Compound  Symmetry  Method  Reflectance at a wavelength of 450 nm [%]  Reflectance at a wavelength of 550 nm [%]  Reflectance at a wavelength of 633 nm [%]  Reflectance at a wavelength of 650 nm [%]
Mg2Pt2Zn3  C2/m  r2SCAN  56  73  77  78
Ta2NbAu  P4/mmm  r2SCAN  53  53  60  60
PtCuAu2  P4mm  r2SCAN  56  63  66  67
Sr2Ag4InGe3  P-4m2  r2SCAN  34  53  68  68
Zn2Al5  C2/c  r2SCAN  90  89  87  87
Pd3Pt4In  I4/mmm  r2SCAN  64  69  72  72
Ca3La2Ir2  C2/m  r2SCAN  42  44  47  47
HfAu3  I4/mmm  r2SCAN  39  48  56  56